According to DFT (PBE), Ba2Ge (space group Pnma) has a unit cell volume of 478.4 Å³, a number of atoms in the cell of 12 and a volume per atom of 39.87 Å³.

At the DFT (PBEsol) level, Co4Mn5Ni (space group P4/mmm) shows a unit cell volume (Z = 1) of 112.6 Å³.

According to r2SCAN meta-GGA, Li2Mg3P4Sn (space group I-42m) has a volume of the conventional unit cell of 417.8 Å³ and a number of atoms in the cell of 20.

At the PBE+D3(BJ) level, Cl3I3Ti2 (space group Amm2) shows a cell volume V of 472.4 Å³ and a number of formula units Z of 2.

According to DFT (PBE), Mo4W (space group C2/m) has a unit cell volume of 158.2 Å³ and a number of formula units Z of 2.

At the r²SCAN+rVV10 level, Ag2Ga2STe3 (space group C2) shows a unit-cell volume of 441.8 Å³, a number of formula units Z of 2 and a volume per atom of 27.61 Å³.

At the r²SCAN+U level, AlO4W (space group Cmmm) shows a unit cell volume of 238.8 Å³ and a number of formula units Z of 4.

At the r²SCAN+rVV10 level, Sb2Se5Si (space group P-3m1) shows a cell volume (8 atoms) of 196.6 Å³.

At the r2SCAN meta-GGA level, LaNi2SiZn (space group I4mm) shows a volume of the conventional unit cell of 168.5 Å³ and a number of formula units Z of 2.

At the PBE+D3(BJ) level, HfO2 (space group P-3m1) shows a unit cell volume of 41.79 Å³ and a number of atoms in the cell of 3.

At the r²SCAN+rVV10 level, As2O7Zn2 (space group C2/c) shows a volume of the conventional unit cell (44 atoms) of 530.6 Å³ and a volume per atom of 12.06 Å³.

At the r2SCAN meta-GGA level, Cu7Si (space group Fm-3m) shows a volume of the conventional unit cell (32 atoms) of 368.0 Å³.

At the r²SCAN+rVV10 level, HoNa2Se4Tm (space group P2/m) shows a unit cell volume of 196.5 Å³, a number of atoms in the cell of 8 and a volume per atom of 24.56 Å³.

At the r2SCAN meta-GGA level, Cs2Mo3O12Ti (space group P1) shows a cell volume V (Z = 1) of 378.4 Å³ and a volume per atom of 21.02 Å³.

At the r²SCAN+rVV10 level, SnVS2Se2 (space group P-3m1) shows a unit cell volume (6 atoms) of 132.0 Å³ and a volume per atom of 22.00 Å³.

According to revPBE+D3(BJ), Al2As3Ga (space group P3m1) has a conventional cell volume (6 atoms) of 135.5 Å³ and a volume per atom of 22.59 Å³.

At the MACE-MPA-0 (machine-learned potential) level, Cd3LaLuSc (space group I4/mmm) shows a cell volume V of 616.5 Å³ and a number of formula units Z of 4.

At the r2SCAN meta-GGA level, Zr2MoSi2 (space group P4/mbm) shows a unit-cell volume (Z = 2) of 171.2 Å³.

At the PET-OMat-S (machine-learned potential) level, AgCu2In (space group F-43m) shows a conventional cell volume (Z = 4) of 254.9 Å³.

At the r2SCAN meta-GGA level, B4Mo3Nb4W (space group Cm) shows a unit-cell volume of 309.4 Å³ and a number of formula units Z of 2.

At the PET-OMat-S (machine-learned potential) level, C4TaZr3 (space group Pm-3m) shows a cell volume of 100.1 Å³ and a number of formula units Z of 1.

According to GFN1-xTB (tight binding), Zr2SSe3 (space group P3m1) (remark: doubtful: it relaxed to a cell whose proportions differ from the given one's by over 8%) has a cell volume V (6 atoms) of 142.2 Å³.

According to r²SCAN+D3(BJ), B2 InY (space group Pm-3m) has a unit cell volume of 52.02 Å³, a number of formula units Z of 1 and a volume per atom of 26.01 Å³.

At the r2SCAN meta-GGA level, Ba3SiO4(O2) (space group C2/c) shows a cell volume V of 670.0 Å³, a number of atoms in the cell of 40 and a volume per atom of 16.75 Å³.